Calculated properties

Q: What does r2SCAN+U+rVV10 give for AgMnH2Cl8 (space group No. 12)?
A: The electron mass parallel to the c-axis is 1.1 mₑ and the electron effective mass along [010] is 47 mₑ.

Q: What does r2SCAN+rVV10 give for NH4La(C2O4)(SO4)·H2O (space group No. 14)?
A: The electron effective mass along [010] is 2.9 mₑ, the CB effective mass me* at 9° from the a* direction is 8.7 mₑ and the effective mass of electrons at an angle of 9° to the crystallographic c axis is 14 mₑ.

Q: What does r2SCAN+rVV10 give for C19H16ClRh (space group No. 5)?
A: The electron effective mass me* at 17° from the (001) normal is 6.7 mₑ, the electron effective mass along [010] is 34 mₑ and the effective mass mn* for electrons 17° away from the a axis is 35 mₑ.

Q: What does r²SCAN give for Rb3H6TeO6Cl3 (space group No. 167)?
A: The me* (∥ ab) is 1.0 mₑ and the electron mass parallel to the c-axis is 0.88 mₑ.